| compound | symmetry | theory | result |
|---|---|---|---|
| FeZr6Te2 | No. 189 | LDA | unit-cell volume (Z = 1) 180.4 Å³; volume per atom 20.05 Å³ |
| Li4AgI5 | R3m | PET-OMat-S (machine-learned potential) | unit cell volume (hexagonal axes) 1021 Å³; number of atoms in the cell 30 |
| InCuNi4 | No. 216 | GGA-PBEsol | conventional cell volume (Z = 4) 292.4 Å³ |
| AlSmSrO4 | No. 107 | r²SCAN | unit cell volume (14 atoms) 169.7 Å³ |
| RbClO4 | Cmcm | GGA-PBE | volume of the conventional unit cell 508.1 Å³; number of formula units Z 4 |
| C24H24CuN6O14S2 | No. 2 | r2SCAN+rVV10 | volume of the conventional unit cell (Z = 1) 705.7 Å³ |
| Ca4LiP3N6 | No. 229 | SCAN+rVV10 | volume of the conventional unit cell 407.3 Å³; number of atoms in the cell 28 |
| GaNiCo2 | No. 123 | GGA-PBEsol | cell volume (4 atoms) 44.17 Å³; volume per atom 11.04 Å³ |
| Au5RbP2 | No. 139 | r²SCAN | conventional cell volume (Z = 2) 483.8 Å³ |
| Sn2ScNaO6 | No. 123 | r2SCAN+rVV10 | cell volume V (Z = 1) 124.8 Å³ |
| Li3PSSe3 | Cm | PET-OMAD-S (machine-learned potential) | unit cell volume 344.4 Å³; number of formula units Z 2 |
| FeCoBa3O7 | No. 1 | r²SCAN | unit cell volume 203.8 Å³; number of atoms in the cell 12; volume per atom 16.98 Å³ |
| Co2MnGe | Fm-3m | r²SCAN | volume of the conventional unit cell (16 atoms) 183.7 Å³ |
| Ca7Mn4Ga13 | Pm | GGA-PBE | unit cell volume 514.3 Å³; number of atoms in the cell 24 |
| Ni2Zr3Si3 | No. 63 | r²SCAN | conventional cell volume (32 atoms) 497.9 Å³ |
| (C6H4O2)(C6I2F4) | P-1 | r2SCAN+rVV10 | volume of the conventional unit cell 321.1 Å³; number of atoms in the cell 24; volume per atom 13.38 Å³ |